Calculated properties

SrCd2 (space group Imma), (011) surface, ending in Sr over Cd by r2SCAN -> perpendicular relaxation of the outermost strontium atoms away from the slab's central plane -0.04 Å
triclinic V2CoO6, absolute temperature 300 K by r2SCAN+U -> κ_lat 4.7 W/(m K), lattice thermal conductivity without isotope scattering 4.7 W/(m K), lattice thermal conductivity κ_L for 100 nm grains 3.6 W/(m K), phonon thermal diffusivity 1.7 mm²/s, isochoric heat capacity Cv 2.73 MJ/(m³ K), heat-capacity-weighted anharmonic phonon linewidth as a percentage of frequency 1.9
MnVO4 (space group C2/m) by HSE06 -> theoretical smallest direct band-gap energy E_g,dir 3.05 eV
Fe2Nb2O7 (space group C2/m), (010) surface, 12.1 Å film by r2SCAN -> average nearest-neighbor distance ⟨d_NN⟩ 1.887 Å, extent of the slab's atomic coordinates along the surface normal 11.04 Å, closest atom–atom distance 1.805 Å
beta-ZrBaF6, Er_Ba by r2SCAN with HSE06 band edges (remark: further charges may be stable) -> E_ZPL (hole capture, initial charge 0) 6.60 eV, lattice relaxation energy for hole capture by the 0 charge state 1.74 eV, mean phonon energy E_ph for capture of a hole by the 0 charge state 50 meV, Huang–Rhys factor S (lower bound, hole capture, q = 0) 34.9, classical barrier height E_b for nonradiative h⁺ capture at q = 0 3.38 eV, luminescence peak if a centre of charge 0 captures a hole radiatively 4.85 eV
HfTiRuPtSb2 (space group Cc), +2.4% uniaxial strain along [010] by HSE06 -> theoretical electronic band gap 1.47 eV
cubic RbI(100) deposited on orthorhombic AlGaN2(010) [wurtzite (10-10)] by r2SCAN+rVV10 with HSE06 band edges -> VBO (RbI relative to AlGaN2) -0.55 eV, CBO (RbI relative to AlGaN2) -0.34 eV
orthorhombic Al2AsSb (space group Pmn21) by PET-MAD-S 1.6 (machine-learned potential) -> formation enthalpy -0.41 eV/atom
rhombohedral MoTiN2 (space group R-3m) by r2SCAN -> net spin moment 0.00 μB per atom
cubic CrRb3H6 (space group Fm-3m) by r2SCAN -> E_hull 0.0 meV/atom, cohesion energy 2.25 eV/atom, crystallographic density D_x 3.04 g cm⁻³
I4/mmm NbPd3(001) on I-42m Cu2CdGeSe4(001) by r2SCAN+rVV10 with HSE06 band edges (remark: this method failed a lab check: a barrier's change between two metals on one substrate) -> Schottky barrier height for electrons 0.44 eV, Schottky barrier height for holes 0.39 eV
orthorhombic Sn2Mg5Sr (space group Immm), (121) surface by r2SCAN -> electron work function 3.73 eV